DFT results

Within r²SCAN, NbPd6Sb [P4/mmm] is found to have an average DOS within approximately ±0.4 eV of the Fermi level of 0.571 states/eV per atom.

Within r²SCAN, a neutral C vacancy (site 1 of 2) in Ta5C2N3 [Cm] (30-atom cell) is found to have an average DOS within approximately ±0.4 eV of the Fermi level of 0.403 states/eV per atom.

Within HISS, a neutral N vacancy (V_{N}) (next to 3 Mg and 3 Ta) in Mg5N8Ta3 [R-3m] (32 atoms/cell) is found to have an average DOS within approximately ±0.4 eV of the Fermi level of 0.149 states/eV per atom.

Within DFT-LDA, Cu2Sc3 [P-3m1] is found to have an average DOS within approximately ±0.4 eV of the Fermi level of 1.210 states/eV per atom.

Within GGA-PBEsol, Sb substituting for Rh in VRh3 [Pm-3m] (1 in 24) is found to have an average DOS within approximately ±0.4 eV of the Fermi level of 0.822 states/eV per atom.

Within rVV10, ordered SbN2Se1.5S0.5 [Cm] is found to have an average DOS within approximately ±0.4 eV of the Fermi level of 0.357 states/eV per atom, an arithmetic mean of the Voigt and Reuss shear moduli of 6.37 GPa, a Young's modulus (Voigt–Reuss–Hill average) of 16.88 GPa, a ΔE_mix vs. C2/m SbN2Se2 and C2/m SbN2S2 of 1.524 meV per atom and a Poisson's ratio νH in the Hill approximation of 0.325.

Within SOGGA, Ca2Pd6Ge3 [P-62m] is found to have an average DOS within approximately ±0.4 eV of the Fermi level of 0.478 states/eV per atom.

Within GGA-PBEsol, Ca3InO [Pm-3m] is found to have an average DOS within approximately ±0.4 eV of the Fermi level of 0.547 states/eV per atom.

Au3CuIn2 [P4mm] was studied in MS-B86bl, where its average DOS within approximately ±0.4 eV of the Fermi level equals 0.327 states/eV per atom.

Within PBEsol+SOC, AgAl3CoNi [I4/mmm] is found to have an average DOS within approximately ±0.4 eV of the Fermi level of 0.491 states/eV per atom.

Within r²SCAN, substitutional Cd on the In site (Cd_{In}) in InLa4Rh [C2/c] (1 in every 4 substituted) is found to have an average DOS within approximately ±0.4 eV of the Fermi level of 0.968 states/eV per atom.

ordered Mo0.5W0.5Ni4 [P4/m] was studied in GGA-PBEsol, where its average DOS within approximately ±0.4 eV of the Fermi level equals 1.025 states/eV per atom, its arithmetic mean of the Voigt and Reuss shear moduli equals 103.1 GPa, its Young's modulus (Voigt–Reuss–Hill average) equals 272.9 GPa, its maximum phonon frequency at Γ (simulation cell) equals 281.9 cm⁻¹, its ΔE_mix vs. I4/m MoNi4 and I4/m WNi4 equals 0.155 meV per atom and its Poisson's ratio νH in the Hill approximation equals 0.324.

Au3CuNi2Sn6 [P-31c] (at 12 GPa) was studied in r²SCAN, where its average DOS within approximately ±0.4 eV of the Fermi level equals 0.328 states/eV per atom.

A neutral Pt vacancy (V_{Pt}) (next to 6 Se) in Pt2SSe5Ti [P3m1] (36 atoms/cell) was studied in r²SCAN+D3(BJ), where its average DOS within approximately ±0.4 eV of the Fermi level equals 0.260 states/eV per atom.

rock-salt InP [Fm-3m] was studied in LDA+SOC, where its average DOS within approximately ±0.4 eV of the Fermi level equals 0.501 states/eV per atom.

Within DFT-LDA, CCaLa2Sn [P4/mmm] is found to have an average DOS within approximately ±0.4 eV of the Fermi level of 0.365 states/eV per atom.

Within HISS+SOC, AlLaYZn [Imm2] is found to have an average DOS within approximately ±0.4 eV of the Fermi level of 0.532 states/eV per atom.

Within BEEF-vdW, Cu2Sb2SnSr [P-3m1] is found to have an average DOS within approximately ±0.4 eV of the Fermi level of 0.201 states/eV per atom.

Within HSE, substitutional As on the Sn site (As_{Sn}) (10-fold site) in Au3In3PdSn2 [P3m1] (1 in every 8 substituted) is found to have an average DOS within approximately ±0.4 eV of the Fermi level of 0.315 states/eV per atom.

Within r²SCAN, Ag substituting for Pt in Co4Pt4Ni [I4/mmm] (1 in 12) is found to have an average DOS within approximately ±0.4 eV of the Fermi level of 0.852 states/eV per atom, a spin polarisation of the electronic states near the Fermi level of -55.96 %, a net spin magnetic moment per cell of 29.41 μB and a maximum spin magnetic moment on a single atom of 2.044 μB.

Within r²SCAN+D3(BJ), ordered PtS0.5Se1.25Te0.25 [P3m1] (biaxially strained by +1.5% in the (0001) plane) is found to have an average DOS within approximately ±0.4 eV of the Fermi level of 0.261 states/eV per atom, a strain energy of 4.894 meV per atom and a half-trace of the in-plane stress tensor (compression negative) of 2.537 GPa.

Cd3N6W2 [I4/mmm] was studied in GGA-PBEsol, where its average DOS within approximately ±0.4 eV of the Fermi level equals 0.144 states/eV per atom.

Substitutional Ge on the C site (Ge_{C}) (site 1 of 3) in C5Zr6 [C2/m] (1 in every 15 substituted) was studied in GGA-PBEsol, where its average DOS within approximately ±0.4 eV of the Fermi level equals 0.301 states/eV per atom.

AlCo2Si2 [P-3m1] was studied in rSCAN, where its average DOS within approximately ±0.4 eV of the Fermi level equals 0.316 states/eV per atom.